First-principles data

According to HSE06 under pressure (with r²SCAN+rVV10's cells and pressures), Cs<sub>2</sub>PtI<sub>6</sub> (Fm-3m) has a HSE06 gap's slope with the logarithm of the volume of 3.03 eV and a least direct HSE06 gap's slope with the logarithm of the volume of 2.93 eV.
According to r²SCAN, from the Fermi surface, Y<sub>5</sub>InGe<sub>2</sub> (Cmcm) has a mean plasma frequency of 0.96 eV.